Simulation summary

Compound, Space group, Functional, Result
K₆O₂S, P3̄1m, r2SCAN, volume of the conventional unit cell 275.9 Å³; number of atoms in the cell 9
Fr2ZnF4, I4/mmm, r2SCAN, volume of the conventional unit cell (14 atoms) 279.4 Å³; volume per atom 19.96 Å³